Be27PoS26(10-14) in #160; r2SCAN; surface energy: 0.7 J/m²
AgVO3·H2O in #62, substitutional N impurity at the O site, site 4c at 0.12 0.25 0.95, in the growth that favours it most; r²SCAN+rVV10 with HSE06 band edges; formation energy with Fermi level at valence band top (charge 0): 3.63 eV; formation energy with Fermi level at valence band top (charge -1): 5.10 eV
alpha-FeP4; r2SCAN; electron density of states mass: 1.3 m_e; effective density of conduction states at 300 K: 3.7e+19 per cm³; distance to the next conduction band: 0.00 eV; hole mass: 1.3 m_e; hole density of states mass: 2.1 m_e; effective density of valence states at 300 K: 7.8e+19 per cm³
LiO(10-12)/TiO2(100) (P42/mnm), coincidence cell 2; r²SCAN+rVV10 with HSE06 band edges; valence offset (film less substrate): 0.792 eV; conduction offset (film less substrate): 1.78 eV
ZrLu2O5 in #15; r2SCAN; electronic permittivity by r2SCAN: 4.07
Ir2Rh3Ni3 in #12; r2SCAN; nearest neighbours (Ni–Ni): 2.53 Å; nearest neighbours (Ni–Ir): 2.57 Å; nearest neighbours (Rh–Ir): 2.60 Å; nearest neighbours (Ni–Rh): 2.61 Å
Zr3Sr4O10 in #61; r2SCAN; electron mass (along b): 0.50 m_e; electron mass (along a): 0.61 m_e; electron mass (along c): 3.4 m_e
ordered Ca3SbAs0.5P0.5 in #14, Sb-on-P antisite defect, in the growth that favours it most; r²SCAN+rVV10 with HSE06 band edges; formation energy with Fermi level at valence band top (charge +2): 0.71 eV; formation energy with Fermi level at valence band top (charge +1): 0.62 eV; formation energy with Fermi level at valence band top (charge 0): 0.82 eV
Sc2CdN in P63/mmc, (10-10) surface; r2SCAN; surface energy: 1.2 J/m²
Ba2B6O13H4 in #4; revTPSS; formation energy: -2.2 eV per atom
Zr6AlCrO2 in Amm2, at 8 GPa; r2SCAN; density of states within about 0.2 eV of the Fermi level: 0.653 states/eV per atom
Zn2Pt2Ba3 in #71; r2SCAN; states at the Fermi level: 0.60 per eV per atom
cubic AlLiK2F6; r2SCAN; static dielectric constant: 7
ordered Cd0.5Hg0.25Zn0.25S in #160, +1% uniaxial strain along [1-100]; GW (G0W0@r²SCAN); calculated band gap: 1.5 eV
Bi3Sr in #221; r²SCAN+rVV10; field gradient Vzz (Sr): 0.00 ×10²¹ V/m²; field gradient Vzz (Bi): 55.5 ×10²¹ V/m²; field gradient's asymmetry (Bi): 0.00; quadrupole coupling size (Bi): 567 MHz; highest NQR line (Bi): 94.4 MHz
Zn3Pr in #62; r2SCAN; width of hyperbolic range: 0.00 eV; mean interband ε2 from 800 to 2500 nm: 40